DFT results

DFT (PBEsol) predicts that rhombohedral RbPbCl3 [R-3c] has a volume of the conventional unit cell (hexagonal axes, 30 atoms) of 1001 Å³.
SG4 predicts that tetragonal Nb6VZn [I4/mmm] has a unit cell volume of 266.0 Å³, a number of atoms in the cell of 16 and a volume per atom of 16.62 Å³.
r2SCAN meta-GGA gives tetragonal ScNi2P2 [I4/mmm] a cell volume of 129.1 Å³ and a number of atoms in the cell of 10.
r2SCAN meta-GGA predicts that NdFeRu [Imma] has a unit-cell volume of 217.7 Å³ and a number of atoms in the cell of 12.
SevenNet-0 (machine-learned potential) gives Zr2TiHfN4 [I4/mmm] a unit cell volume (16 atoms) of 185.4 Å³.
MACE-MPA-0 (machine-learned potential) predicts that orthorhombic Ba3HfTi2O9 [Amm2] has a unit cell volume (30 atoms) of 421.6 Å³ and a volume per atom of 14.05 Å³.
DFT (PBEsol) gives CsLiNiF6 [F-43m] a unit cell volume (Z = 4) of 590.0 Å³ and a volume per atom of 16.39 Å³.
DFT-LDA gives tetragonal LuCo2Ge2 [I4/mmm] a conventional cell volume (Z = 2) of 145.4 Å³ and a volume per atom of 14.54 Å³.
DFT (PBEsol) predicts that SnGe4SSe4 [R3m] (remark: doubtful: it relaxed to a cell whose proportions differ from the given one's by over 8%) has a cell volume V (hexagonal axes) of 668.2 Å³, a number of formula units Z of 3 and a volume per atom of 22.27 Å³.
r2SCAN meta-GGA gives rhombohedral LaMg2Ni9 [R-3m] a unit cell volume (hexagonal axes) of 482.4 Å³, a number of atoms in the cell of 36 and a volume per atom of 13.40 Å³.
DFT (PBE) gives antifluorite Na2S [Fm-3m] a unit cell volume (Z = 4) of 283.6 Å³.
SevenNet-0 (machine-learned potential) predicts that orthorhombic MgFeCr4O8 [Imm2] (remark: doubtful) has a unit-cell volume (Z = 2) of 309.5 Å³.
DFT (PBEsol) predicts that In2Si2O7 [C2/m] has a unit-cell volume of 265.7 Å³, a number of formula units Z of 2 and a volume per atom of 12.08 Å³.
MACE-MPA-0 (machine-learned potential) predicts that tetragonal CdPb3Se4 [I-42m] has a unit-cell volume (Z = 2) of 607.3 Å³.
HSE06 hybrid DFT gives hexagonal Mn5Pt [P-62m] a conventional cell volume (6 atoms) of 65.75 Å³.
MACE-MPA-0 (machine-learned potential) predicts that TaSiC2 [P63mc] has a volume of the conventional unit cell (8 atoms) of 99.78 Å³.
DFT (PBEsol) gives trigonal Y2CuAl3 [P3m1] a unit cell volume of 120.3 Å³ and a number of formula units Z of 1.
r2SCAN+U+rVV10 gives ZnMnIn2Br6 [P1] a unit cell volume (10 atoms) of 329.5 Å³.
HSE06+D3 gives RbInS2 [C2/c] a conventional cell volume (64 atoms) of 1826 Å³.
HSE06 hybrid DFT predicts that La2GaAlO6 [R-3] has a volume of the unit cell (hexagonal axes) of 338.7 Å³ and a number of formula units Z of 3.
DFT (PBE) gives monoclinic Pb2SeTe [Cm] a unit cell volume of 791.7 Å³ and a number of formula units Z of 6.
r2SCAN meta-GGA predicts that tetragonal NiPdSn [I4/mmm] has a volume of the unit cell of 192.3 Å³, a number of atoms in the cell of 12 and a volume per atom of 16.02 Å³.
r2SCAN meta-GGA gives tetragonal Hf2TiOs2Pt2 [I4/mmm] a volume of the unit cell (14 atoms) of 231.0 Å³ and a volume per atom of 16.50 Å³.
r2SCAN meta-GGA predicts that tetragonal Cs3LiSn4 [P-4m2] has a unit cell volume of 366.2 Å³ and a number of formula units Z of 1.
r2SCAN meta-GGA predicts that tetragonal BaCdAsF [P4/nmm] has a conventional cell volume of 187.7 Å³, a number of formula units Z of 2 and a volume per atom of 23.46 Å³.
PET-OMat-S (machine-learned potential) predicts that trigonal RuRh3Co2 [P3m1] has a cell volume (Z = 1) of 78.79 Å³.
DFT-LDA gives pyrite-type PdN2 a cell volume V of 109.4 Å³ and a number of atoms in the cell of 12.
r2SCAN meta-GGA predicts that NbSb3(PO4)6 [R3] has a volume of the conventional unit cell (hexagonal axes, 102 atoms) of 1414 Å³ and a volume per atom of 13.86 Å³.
r2SCAN meta-GGA predicts that hexagonal Zr3Ti2Ge3 [P6_3/mcm] has a volume of the unit cell of 290.2 Å³, a number of formula units Z of 2 and a volume per atom of 18.14 Å³.
r2SCAN meta-GGA gives cubic SmCd4In [F-43m] a conventional cell volume (24 atoms) of 580.6 Å³.
PET-OMat-S (machine-learned potential) predicts that orthorhombic CsPbBr3 [Amm2] has a unit cell volume of 841.9 Å³ and a number of atoms in the cell of 20.
DFT (PBE) predicts that trigonal TaSi4C5 [P3m1] has a unit cell volume of 112.8 Å³ and a number of atoms in the cell of 10.